Computed values

formula  space group  theory  result
monoclinic Ag11AuV12F72  #10  DFT-r2SCAN  conventional cell volume (Z = 1) 1370 Å³
Cd3SiS2F6  P-3m1  rev-vdW-DF2  conventional cell volume 202.8 Å³; number of formula units Z 1
VTa2NbC4  R3m  PET-MAD-S 1.6 (machine-learned potential)  conventional cell volume (hexagonal axes) 255.1 Å³; number of formula units Z 3
Sc3S4  C2/m  DFT-r2SCAN  conventional cell volume 282.1 Å³; number of atoms in the cell 14; volume per atom 20.15 Å³
SnSi2Ge3  P3m1  DFT-PBEsol  conventional cell volume (6 atoms) 142.0 Å³
A15 V3Pd  -  DFT (LDA)  conventional cell volume 104.5 Å³; number of formula units Z 2
xenotime YPO4  I41/amd  DFT-PBE  conventional cell volume 293.5 Å³; number of atoms in the cell 24
tetragonal BaZn2AlGe  #107  MACE-MPA-0 (machine-learned potential)  conventional cell volume (Z = 2) 225.5 Å³
tetragonal Mn6ZnSnN2  #123  DFT-r2SCAN  conventional cell volume 130.7 Å³; number of formula units Z 1; volume per atom 13.07 Å³
tetragonal MnPt7Si2  #139  SCAN  conventional cell volume (20 atoms) 295.7 Å³
tetragonal TaMoN  #129  r2SCAN+rVV10  conventional cell volume (Z = 2) 73.50 Å³; volume per atom 12.25 Å³
monoclinic Ga4OSe4  #8  DFT-r2SCAN  conventional cell volume 434.9 Å³; number of formula units Z 2
triclinic Ti4Ru  #2  PET-MAD-S 1.6 (machine-learned potential)  conventional cell volume (5 atoms) 81.50 Å³
NiAs-type ScTe  P63/mmc  DFT-PBE  conventional cell volume (Z = 2) 102.9 Å³
hexagonal Y5Pb3  #193  DFT-HSE06  conventional cell volume 468.6 Å³; number of atoms in the cell 16
Y2Rh2Al3  C2/m  DFT-r2SCAN  conventional cell volume (Z = 2) 266.4 Å³
hexagonal AmO  #186  DFT-r2SCAN  conventional cell volume (Z = 2) 79.88 Å³
rhombohedral Mg3Cu2In2  #166  DFT-HSE06  conventional cell volume (hexagonal axes) 407.6 Å³; number of formula units Z 3; volume per atom 19.41 Å³
tetragonal RbMnP  #139  r2SCAN+rVV10  conventional cell volume 384.7 Å³; number of formula units Z 4; volume per atom 32.06 Å³
CaGeI4  C2/m  rVV10  conventional cell volume 459.5 Å³; number of atoms in the cell 12
ThBiSb  Pnma  r2SCAN+rVV10  conventional cell volume 369.1 Å³; number of formula units Z 4
orthorhombic KAgO2  #47  N12  conventional cell volume 63.63 Å³; number of atoms in the cell 4; volume per atom 15.91 Å³
fct FePt  -  DFT-PBEsol  conventional cell volume (Z = 1) 26.81 Å³
hexagonal Co9SnGe8  #187  DFT-r2SCAN  conventional cell volume 247.7 Å³; number of atoms in the cell 18
VMoO3  R3c  r2SCAN+U+rVV10  conventional cell volume (hexagonal axes, 30 atoms) 329.1 Å³
hexagonal Tb3CuSiSe7  #173  DFT-r2SCAN  conventional cell volume 555.8 Å³; number of atoms in the cell 24
TiIn3  I4/mmm  DFT-r2SCAN  conventional cell volume (8 atoms) 168.1 Å³; volume per atom 21.01 Å³
monoclinic BaSrAl2As2  #6  DFT-PBE  conventional cell volume (6 atoms) 171.2 Å³
orthorhombic NaLiH4N2  #43  DFT-r2SCAN  conventional cell volume 594.0 Å³; number of formula units Z 8; volume per atom 9.281 Å³
tetragonal CuTl2PS2  #119  PET-OMat-S (machine-learned potential)  conventional cell volume (Z = 2) 296.6 Å³
rhombohedral Er3Pt4  #148  DFT-r2SCAN  conventional cell volume (hexagonal axes, Z = 6) 829.9 Å³
tetragonal SnF4  #139  optB86b-vdW  conventional cell volume 133.9 Å³; number of atoms in the cell 10